Crystal & Symmetry & System & Theory & Computed band gap of the free-standing monolayer [eV] \\
\hline
monoclinic LaCuI & C2/m, No. 12 & orbitals: Cu I La & r2SCAN+rVV10 & 0.00 \\